Simulation summary

Within r2SCAN with the gap of HSE06, with independent particles, ScIn2S4 in C2/m (gap: HSE06, wavelength: 470, height: 94) is found to have a highest principal refractive index at 470 nm of 3.12.